Computed values

r2SCAN run on Sr2PtCu3 in Pmm2 finished: abs. cross section per particle volume (small sphere in water, 400–700 nm) = 19 μm²/μm³, abs. cross section per particle volume (small sphere in water, 700–1350 nm) = 11 μm²/μm³
r2SCAN run on FeSi-type ZrSb finished: abs. cross section per particle volume (small sphere in water, 400–700 nm) = 12 μm²/μm³, abs. cross section per particle volume (small sphere in water, 700–1350 nm) = 5.3 μm²/μm³
r2SCAN+rVV10 run on CsSe2 in C2/c finished: abs. cross section per particle volume (small sphere in water, 400–700 nm) = 12 μm²/μm³, abs. cross section per particle volume (small sphere in water, 700–1350 nm) = 5.4 μm²/μm³
r2SCAN run on BaAg3Si2 in C2/m finished: abs. cross section per particle volume (small sphere in water, 400–700 nm) = 23 μm²/μm³, abs. cross section per particle volume (small sphere in water, 700–1350 nm) = 7.2 μm²/μm³
r2SCAN run on GdB2 in P6/mmm finished: abs. cross section per particle volume (small sphere in water, 400–700 nm) = 14 μm²/μm³, abs. cross section per particle volume (small sphere in water, 700–1350 nm) = 12 μm²/μm³
r2SCAN run on Ta3C2As in P63/mmc finished: abs. cross section per particle volume (small sphere in water, 400–700 nm) = 13 μm²/μm³, abs. cross section per particle volume (small sphere in water, 700–1350 nm) = 3.7 μm²/μm³
r2SCAN run on MgPd12Ag3 in P4/mmm finished: abs. cross section per particle volume (small sphere in water, 400–700 nm) = 19 μm²/μm³, abs. cross section per particle volume (small sphere in water, 700–1350 nm) = 4.2 μm²/μm³
r2SCAN run on YInSi in Cmcm finished: abs. cross section per particle volume (small sphere in water, 400–700 nm) = 17 μm²/μm³, abs. cross section per particle volume (small sphere in water, 700–1350 nm) = 5.2 μm²/μm³
r2SCAN run on MgPd3Al3 in R-3m finished: abs. cross section per particle volume (small sphere in water, 400–700 nm) = 34 μm²/μm³, abs. cross section per particle volume (small sphere in water, 700–1350 nm) = 2.6 μm²/μm³
r2SCAN run on NbPd15Zn4 in P4/mmm finished: abs. cross section per particle volume (small sphere in water, 400–700 nm) = 14 μm²/μm³, abs. cross section per particle volume (small sphere in water, 700–1350 nm) = 4.4 μm²/μm³
r2SCAN+rVV10 run on La3YO in Pm-3m finished: abs. cross section per particle volume (small sphere in water, 400–700 nm) = 19 μm²/μm³, abs. cross section per particle volume (small sphere in water, 700–1350 nm) = 4.6 μm²/μm³
r2SCAN run on ScCrRu4Ga2 in P4/mmm finished: abs. cross section per particle volume (small sphere in water, 400–700 nm) = 9.4 μm²/μm³, abs. cross section per particle volume (small sphere in water, 700–1350 nm) = 3.0 μm²/μm³